{"formula": "CaZn2P2", "sg": "P-3m1", "case": "temperature: 600, bands: hse06, doping: 19", "xc": "Boltzmann transport at a constant relaxation time (r2SCAN's bands fitted to HSE06's, with spin-orbit coupling)", "CRTA Seebeck coefficient α at nh = 10¹⁹ cm⁻³ and T = 600 K [μV/K]": 361, "hole conductivity effective mass at 600 K and a carrier concentration of 10¹⁹ cm⁻³ [m_0]": 0.44, "Nv*K* (p-type, 10¹⁹ cm⁻³, 600 K)": 2.6, "p-type power factor maximised over carrier concentration at 600 K for a 10 fs scattering time [μW/(cm K²)]": 24.5, "p-type PF_max (best axis, 600 K, τ = 10 fs) [μW/(cm K²)]": 24.9, "p-type power factor anisotropy at 600 K (best-axis peak over worst-axis value at the same doping)": 1.0}